KHgRuBr6 [P312] / r²SCAN+rVV10 / nearest neighbours (Ru–Br) 2.51 Å / nearest neighbours (Hg–Br) 2.82 Å / nearest neighbours (K–Br) 3.20 Å
ZnAu₂Ag₃ [No. 65] / r2SCAN / nearest neighbours (Au–Zn) 2.76 Å / nearest neighbours (Ag–Ag) 2.81 Å
Sc2Pd2Ag [C2/c] / r2SCAN / nearest neighbours (Pd–Pd) 2.64 Å / nearest neighbours (Pd–Ag) 2.77 Å / nearest neighbours (Sc–Pd) 2.78 Å
Ni₁₂Ge₃Sb [No. 123] / r2SCAN / nearest neighbours (Ni–Ge) 2.48 Å / nearest neighbours (Ni–Ni) 2.49 Å / nearest neighbours (Ni–Sb) 2.53 Å
LaPdAl5 [P4/mmm] / r2SCAN / nearest neighbours (Pd–Al) 2.59 Å / nearest neighbours (Al–Al) 2.74 Å / nearest neighbours (La–Al) 3.09 Å
Sc6FeS2 [P-62m] / r2SCAN / nearest neighbours (Sc–Fe) 2.59 Å / nearest neighbours (Sc–S) 2.77 Å
PrCeSbO₂ [No. 107] / r2SCAN / nearest neighbours (Ce–O) 2.30 Å / nearest neighbours (Pr–O) 2.38 Å / nearest neighbours (Ce–Sb) 3.54 Å
SnScSr [No. 62] / r2SCAN / nearest neighbours (Sc–Sn) 3.03 Å / nearest neighbours (Sr–Sn) 3.45 Å
La2ScCu [P4mm] / r2SCAN / nearest neighbours (Sc–Cu) 2.77 Å / nearest neighbours (La–Cu) 3.20 Å / nearest neighbours (La–La) 3.49 Å
Pu₂CeTl₃Te₆ [No. 12] / r²SCAN+rVV10 / nearest neighbours (Pu–Te) 3.15 Å / nearest neighbours (Ce–Te) 3.19 Å / nearest neighbours (Tl–Te) 3.43 Å
Cu₂VO₇As [No. 8] / r²SCAN+U / nearest neighbours (V–O) 1.65 Å / nearest neighbours (As–O) 1.68 Å / nearest neighbours (Cu–O) 1.86 Å
C₁₁H₁₃N₃O₈ [No. 2] / r²SCAN+rVV10 / nearest neighbours (H–O) 0.97 Å / nearest neighbours (H–N) 1.01 Å / nearest neighbours (C–H) 1.08 Å / nearest neighbours (C–O) 1.21 Å / nearest neighbours (C–N) 1.33 Å
SrRa₂TeO₆ [No. 225] / r2SCAN / nearest neighbours (Te–O) 1.94 Å / nearest neighbours (Sr–O) 2.41 Å / nearest neighbours (Ra–O) 3.08 Å
GaCo₃Gd₃ [No. 63] / r2SCAN / nearest neighbours (Co–Co) 2.32 Å / nearest neighbours (Co–Ga) 2.49 Å / nearest neighbours (Gd–Co) 2.84 Å
ZrNb2Ga4 [I4/mmm] / r2SCAN / nearest neighbours (Ga–Ga) 2.58 Å / nearest neighbours (Nb–Ga) 2.75 Å / nearest neighbours (Zr–Ga) 2.83 Å
Mn₃WV₂ [No. 123] / r2SCAN / nearest neighbours (V–Mn) 2.55 Å / nearest neighbours (W–Mn) 2.64 Å